r²SCAN run on D022 TaAl3 finished: unit cell volume (Z = 2) = 125.0 Å³, volume per atom = 15.62 Å³
SevenNet-0 (machine-learned potential) run on CsRbSnBr6 in F-43m, no. 216 finished: conventional cell volume (Z = 4) = 1366 Å³
EAM (force field) run on L12 Ag3Mg finished: unit-cell volume (4 atoms) = 72.69 Å³
PBEsol run on InGa2PAs2 in P3m1, no. 156 finished: unit cell volume = 141.3 Å³, number of formula units Z = 1, volume per atom = 23.55 Å³
r²SCAN run on SrAl2O4 in Pnma, no. 62 finished: conventional cell volume = 284.2 Å³, number of atoms in the cell = 28
PBEsol run on TiSi2O6 in C2, no. 5 finished: unit cell volume (Z = 2) = 265.4 Å³
PET-MAD-S 1.6 (machine-learned potential) run on B2 LuAu finished: unit-cell volume (2 atoms) = 42.63 Å³, volume per atom = 21.31 Å³
r2SCAN+U run on Na2CuScF7 in Pnma, no. 62 finished: unit-cell volume = 550.0 Å³, number of atoms in the cell = 44
LDA run on TlSbTe2 in R-3m, no. 166 finished: unit-cell volume (hexagonal axes, Z = 3) = 374.2 Å³, volume per atom = 31.18 Å³
r2SCAN+rVV10 run on K2PdO2 in Immm finished: unit cell volume (Z = 2) = 157.7 Å³, volume per atom = 15.77 Å³
SevenNet-l3i5 (machine-learned potential) run on Cd3ZnS3Te in P1, no. 1 finished: unit cell volume (8 atoms) = 216.2 Å³
r²SCAN run on Bi5TiNbWO15 in C2 finished: unit cell volume = 1251 Å³, number of atoms in the cell = 92, volume per atom = 13.60 Å³
HSE06 run on SnPb2O6 in C2/m finished: unit-cell volume = 250.4 Å³, number of formula units Z = 2
LDA run on Ba2AuAs in Fm-3m finished: conventional cell volume (16 atoms) = 471.2 Å³, volume per atom = 29.45 Å³
ωB97X run on KCoTe2 in R3m, no. 160 finished: unit cell volume (hexagonal axes, Z = 3) = 317.1 Å³
GFN1-xTB (tight binding) run on ordered Ge0.25Si0.75 in P3m1, no. 156 finished: volume of the unit cell (4 atoms) = 90.23 Å³, volume per atom = 22.56 Å³
PBE run on HfZrTiN3 in P-6m2 finished: unit-cell volume = 134.1 Å³, number of atoms in the cell = 12
r²SCAN run on Y2CoSi2 in C2/m, no. 12 finished: cell volume = 377.4 Å³, number of atoms in the cell = 20
LAK run on ScPdCdZn in F-43m, no. 216 finished: conventional cell volume = 295.6 Å³, number of formula units Z = 4, volume per atom = 18.48 Å³
r2SCAN+U run on Cu2PtRuO5 in P-1, no. 2 finished: unit cell volume = 814.3 Å³, number of atoms in the cell = 72
r2SCAN+D3 run on (H3O)SiH3F2 in R3, no. 146 finished: cell volume V (hexagonal axes, Z = 3) = 278.4 Å³, volume per atom = 9.280 Å³
PET-MAD-S 1.6 (machine-learned potential) run on Cd3STe2 in Cm, no. 8 finished: unit cell volume (12 atoms) = 380.7 Å³
r2SCAN+D4 run on ZrCl4 in Fdd2, no. 43 finished: cell volume (Z = 8) = 1046 Å³
PBEsol run on Ti3Ga in I4/mmm, no. 139 finished: conventional cell volume = 125.7 Å³, number of formula units Z = 2
r²SCAN run on FeRu2Al3 in P4/mmm, no. 123 finished: volume of the unit cell (6 atoms) = 79.20 Å³
rigid-ion Morse (force field) run on ordered Sn0.5Ge0.5O2 in R-3m, no. 166 finished: volume of the unit cell (hexagonal axes) = 888.2 Å³, number of atoms in the cell = 36
MACE-MPA-0 (machine-learned potential) run on GeSiO4 in C2 finished: unit cell volume (24 atoms) = 395.8 Å³
PET-MAD-S 1.6 (machine-learned potential) run on CoNiSi4 in P4/mmm, no. 123 finished: volume of the unit cell = 75.88 Å³, number of atoms in the cell = 6
PET-MAD-S 1.6 (machine-learned potential) run on InGaNAs in P3m1, no. 156 finished: unit-cell volume = 75.91 Å³, number of formula units Z = 1, volume per atom = 18.98 Å³
MACE-MPA-0 (machine-learned potential) run on HfMoC in P3m1, no. 156 finished: conventional cell volume (Z = 1) = 41.00 Å³, volume per atom = 13.67 Å³
rev-vdW-DF2 run on Ge2SbAlTe5 in P3m1, no. 156 finished: conventional cell volume (9 atoms) = 255.7 Å³
PET-MAD-S 1.6 (machine-learned potential) run on Hf3ZrO8 in Pmm2 finished: cell volume = 133.9 Å³, number of formula units Z = 1, volume per atom = 11.15 Å³